Computed values

Q: What does rev-vdW-DF2 give for BaB6 (space group Pm-3m)?
A: The unit-cell volume is 77.07 Å³ and the number of atoms in the cell is 7.

Q: What does PET-MAD-S 1.6 (machine-learned potential) give for MgCd2S2Se (space group I-4m2, #119)?
A: The unit cell volume (12 atoms) is 305.9 Å³ and the volume per atom is 25.49 Å³.

Task: estimate the GGA-PBEsol result for Ir2RhAl4 (space group R-3m).
Answer: volume of the unit cell (hexagonal axes, 21 atoms) 308.4 Å³

Q: What does GFN1-xTB (tight binding) give for rock-salt bismuth monoselenide?
A: The volume of the conventional unit cell (Z = 4) is 209.6 Å³.

Q: What does DFT-LDA give for TiBiTe2 (space group P-6m2, #187)?
A: The unit cell volume (4 atoms) is 108.8 Å³.

Q: What does MACE-MPA-0 (machine-learned potential) give for SnSi6Ge5 (space group P1, #1)?
A: The volume of the unit cell (Z = 1) is 247.2 Å³ and the volume per atom is 20.60 Å³.

Task: estimate the GGA-PBEsol result for Zr2CuAs4 (space group P-4m2, #115).
Answer: unit cell volume (7 atoms) 125.8 Å³

Q: What does PET-OMat-S (machine-learned potential) give for C40 vanadium disilicide (space group P6_422, #181)?
A: The cell volume is 115.3 Å³, the number of formula units Z is 3 and the volume per atom is 12.81 Å³.